Simulation summary

CsMoBr6 [C2/c, no. 15] | r2SCAN+U+rVV10 | μ0M 0.046 T
KCa(NH2)3 [P21/c] | r2SCAN | ion-clamped dielectric constant 2.72 | phonon contribution to the static permittivity 6.29 | index of refraction (n) 1.65 | optical birefringence 0.113 | electronic zero-frequency reflectivity R(0) 0.060 | electronic part of the polarisability (αel) 10.5 Å³ per formula unit
Ge4As2Te7(0001) with a Sn(110) overlayer | r2SCAN+rVV10 (remark: this method failed a lab check: work of separation) | separation work 0.464 J m-2
CsPr(SO4)2 (cesium praseodymium sulfate) [Pnna, no. 52] | r2SCAN | shear elastic modulus 17.0 GPa | elastic modulus 43.1 GPa | Poisson's ratio ν 0.27 | ρ_calc 4.13 g/cm³ | incompressibility K 28.6 GPa | universal anisotropy index A^U 0.98; vs experiment: density 4.236 g/cm³ (orthorhombic, single crystal, X-ray density)
half-Heusler ZrPdGe | PBEsol | min. optical phonon freq. at Γ (imag. as negative) 188.8 cm-1 | double refraction (ne − no) 0.000
Sc2O3(100) with a RuIn3(001) overlayer | r2SCAN+rVV10 | separation work 1.35 J m-2 | closest atomic contact across the interface 2.14 Å | potential step due to the interface dipole 0.44 eV
Pu3BiH3 [Pm-3n, no. 223] | r2SCAN | unscreened Drude plasma energy 1.35 eV | fraction of incident sunlight absorbed by an opaque specimen 60 % | luminous transmittance T_lum for a 10 nm thin film 51 % | ⟨ε2^inter⟩ (800–2500 nm) 19
Sr2Cu3O5 (010) [Cmmm, no. 65], slab: large | RPBE | H adsorption energy (RPBE) -1.84 eV